With SCAN+rVV10, we obtain for orthorhombic In₃GaPSb₃ (Amm2, #38) a cell volume V of 488.7 Å³, a number of formula units Z of 2 and a volume per atom of 30.54 Å³.